DFT results

When the (10-11) surface of Ca2PtZn6 [P-3m1] (ending in Ca over Zn) is calculated with DFT (r2SCAN), the surface energy per unit area is 1.02 J/m2.

When interstitial silver in chalcopyrite AgInS2 (Δμ at the growth limit of lowest defect ΔHf) is calculated with r2SCAN with HSE06 band edges, the formation energy with the Fermi level at midgap is 0.62 eV.